Simulation summary

At the DFT (r2SCAN) level, monoclinic AlAu6Ge2 (C2/m, #12) shows a NN Au–Ge separation of 2.64 Å and a NN Au–Al separation of 2.70 Å.

According to DFT (r2SCAN), tetragonal GaMnTi2 (P4/mmm, #123) has a NN Ti–Ga separation of 2.80 Å and a NN Ti–Mn separation of 2.80 Å.

According to r²SCAN+rVV10, rhombohedral ordered RbI0.125Br0.5Cl0.375 (R-3m, #166) has a NN Rb–Br separation of 3.32 Å, a NN Rb–Cl separation of 3.35 Å and a NN Rb–I separation of 3.48 Å.

At the DFT (r2SCAN) level, hexagonal ScPO4 (P6_3mc, #186) shows a NN P–O separation of 1.53 Å and a NN Sc–O separation of 1.95 Å.

According to DFT (r2SCAN), tetragonal SnZnNi (P4/nmm, #129) has a NN Ni–Zn separation of 2.52 Å and a NN Ni–Sn separation of 2.64 Å.

According to DFT (r2SCAN), BaAg2BSe4 (I-42m) has a NN B–Se separation of 2.06 Å, a NN Ag–Se separation of 2.67 Å and a NN Ba–Se separation of 3.32 Å.

According to DFT (r2SCAN), orthorhombic CoPS (Pmn2_1, #31) has a NN P–S separation of 2.18 Å and a NN Co–P separation of 2.22 Å.

At the DFT (r2SCAN) level, orthorhombic Zr4ON3 (Cmmm, #65) shows a NN Zr–N separation of 2.22 Å and a NN Zr–O separation of 2.37 Å.

According to r²SCAN+U, trigonal MnPb2Rb3F9 (P-3m1, #164) has a NN Mn–F separation of 2.11 Å, a NN Pb–F separation of 2.38 Å and a NN Rb–F separation of 3.23 Å.

According to r²SCAN+rVV10, cubic ScKCs2At6 (Fm-3m, #225) has a NN Sc–At separation of 2.96 Å, a NN K–At separation of 3.33 Å and a NN Cs–At separation of 4.45 Å.

At the DFT (r2SCAN) level, orthorhombic BeCdS2 (Pna2_1, #33) shows a NN Be–S separation of 2.11 Å and a NN Cd–S separation of 2.53 Å.

At the DFT (r2SCAN) level, MgTi2NiIr2Al2 (P-4m2) shows a NN Ir–Al separation of 2.61 Å, a NN Ni–Al separation of 2.61 Å, a NN Ti–Ir separation of 2.62 Å, a NN Ti–Ni separation of 2.62 Å and a NN Mg–Ti separation of 2.68 Å.

At the DFT (r2SCAN) level, tetragonal Sn2Pd9Y (P4/mmm, #123) shows a NN Pd–Sn separation of 2.81 Å, a shortest Pd–Pd bond length of 2.82 Å and a NN Y–Pd separation of 2.86 Å.

According to DFT (r2SCAN), tetragonal GeV4S8 (I-4m2, #119) has a NN Ge–S separation of 2.27 Å and a NN V–S separation of 2.28 Å.

At the DFT (r2SCAN) level, hexagonal Ir3Cr (P6_3/mmc, #194) shows a NN Cr–Ir separation of 2.66 Å.

At the DFT (r2SCAN) level, La6Fe13Sn (I4/mcm) shows a shortest Fe–Fe bond length of 2.43 Å, a NN La–Fe separation of 3.15 Å and a NN La–Sn separation of 3.44 Å.

At the DFT (r2SCAN) level, tetragonal CaSiP2 (P4_12_12, #92) shows a NN Si–P separation of 2.23 Å and a NN Ca–P separation of 2.91 Å.

According to DFT (r2SCAN), orthorhombic Mg5Eu3Ge5 (Pnma, #62) has a shortest Ge–Ge bond length of 2.51 Å, a NN Mg–Ge separation of 2.67 Å and a NN Eu–Ge separation of 3.11 Å.

According to r²SCAN+rVV10, monoclinic GdKGeSe4 (P2_1, #4) has a NN Ge–Se separation of 2.32 Å, a NN Gd–Se separation of 2.93 Å and a NN K–Se separation of 3.29 Å.

At the DFT (r2SCAN) level, quadruple perovskite Fe4Cu3SrO12 shows a NN Cu–O separation of 1.93 Å, a NN Fe–O separation of 1.93 Å and a NN Sr–O separation of 2.60 Å.

At the DFT (r2SCAN) level, Na2AuF6 (P21/c) shows a NN Au–F separation of 1.93 Å and a NN Na–F separation of 2.31 Å.

According to DFT (r2SCAN), trigonal PdRb2PoO6 (P-3m1, #164) has a NN Pd–O separation of 2.02 Å, a NN Po–O separation of 2.08 Å and a NN Rb–O separation of 3.01 Å.

According to r²SCAN+rVV10, hexagonal WCs6As4 (P6_3mc, #186) has a NN W–As separation of 2.39 Å and a NN Cs–As separation of 3.55 Å.

According to r²SCAN+U, triclinic TiVP2O8 (P1, #1) has a NN P–O separation of 1.50 Å, a NN Ti–O separation of 1.86 Å and a NN V–O separation of 1.94 Å.

According to r²SCAN+U+rVV10, triclinic C12H18Mn3N4O18 (P-1, #2) has a NN H–O separation of 0.97 Å, a NN H–C separation of 1.08 Å, a NN C–O separation of 1.24 Å, a NN N–C separation of 1.33 Å and a NN Mn–O separation of 2.12 Å.

At the DFT (r2SCAN) level, PdPtSe2 (P-4m2) shows a NN Pt–Se separation of 2.44 Å and a NN Pd–Se separation of 2.45 Å.

At the DFT (r2SCAN) level, Sr2MgNpO6 (P21/c) shows a NN Np–O separation of 2.06 Å, a NN Mg–O separation of 2.10 Å and a NN Sr–O separation of 2.53 Å.

According to DFT (r2SCAN), tetragonal BiRh4Sr2As3 (P-4m2, #115) has a NN Rh–As separation of 2.44 Å, a NN Rh–Bi separation of 2.65 Å and a NN Sr–Rh separation of 3.32 Å.

According to r²SCAN+rVV10, C10H14LiN5O3 (P-1) has a NN C–H separation of 1.09 Å, a NN C–N separation of 1.16 Å, a shortest N–N bond length of 1.32 Å, a NN C–O separation of 1.42 Å and a NN Li–O separation of 2.04 Å.

At the r²SCAN+U level, triclinic V4O7F5 (P1, #1) shows a NN V–O separation of 1.61 Å and a NN V–F separation of 1.88 Å.

At the DFT (r2SCAN) level, tetragonal InHfRu2 (P4/mmm, #123) shows a NN Ru–Hf separation of 2.77 Å and a NN Ru–In separation of 2.80 Å.

At the r²SCAN+rVV10 level, rhombohedral VHSeS (R3m, #160) shows a NN V–H separation of 1.84 Å, a NN V–S separation of 2.39 Å and a NN H–Se separation of 2.47 Å.